Computed values

SmNiGa intermetallic [Pnma, orthorhombic], (101) surface / RPBE (remark: on (101), nearest to Ni) / barrier to splitting adsorbed N2 in RPBE 1.08 eV / barrier to splitting gaseous N2 in RPBE 0.59 eV / energy of N2's fragments side by side in RPBE -0.38 eV / transition-state energy for splitting N2 in RPBE 0.59 eV